When monoclinic GeSiON2 (space group No. 4) (at 600 K) is calculated with DFT-r2SCAN, the median heat-carrier MFP is 120 nm, the median v_g of heat-carrying phonons is 4.4 km/s and the median τ of heat-carrying phonons is 19 ps.
We ran DFT-r2SCAN on zircon-type holmium phosphate (at 600 K) and found that its median heat-carrier MFP is 34 nm, its median v_g of heat-carrying phonons is 3.5 km/s and its median τ of heat-carrying phonons is 10 ps.
We ran DFT-r2SCAN on triclinic La2GeO4(CO3) (space group No. 2) (at 600 K) and found that its median heat-carrier MFP is 5.8 nm, its median v_g of heat-carrying phonons is 2.4 km/s and its median τ of heat-carrying phonons is 2.2 ps.
We ran DFT-r2SCAN on cubic Zn2TiO4 (zinc orthotitanate) (space group No. 227) (at 300 K) and found that its median heat-carrier MFP is 72 nm, its median v_g of heat-carrying phonons is 3.7 km/s and its median τ of heat-carrying phonons is 15 ps.
We ran DFT-r2SCAN on Rb3GaO3 (space group C2/m) (at 300 K) and found that its median heat-carrier MFP is 6.4 nm, its median v_g of heat-carrying phonons is 2.0 km/s and its median τ of heat-carrying phonons is 3.2 ps.
When hexagonal Hf2N2Se (space group No. 194) (at 600 K) is calculated with DFT-r2SCAN, the median heat-carrier MFP is 17 nm, the median v_g of heat-carrying phonons is 2.4 km/s and the median τ of heat-carrying phonons is 7.7 ps.
We ran DFT-r2SCAN on rhombohedral BaGe7P12 (space group No. 148) (at 300 K) and found that its median heat-carrier MFP is 36 nm, its median v_g of heat-carrying phonons is 2.1 km/s and its median τ of heat-carrying phonons is 16 ps.
We ran r²SCAN+U on triclinic Cs4Co3F10 (space group No. 2) (at 300 K) and found that its median heat-carrier MFP is 9.5 nm, its median v_g of heat-carrying phonons is 1.6 km/s and its median τ of heat-carrying phonons is 6.0 ps.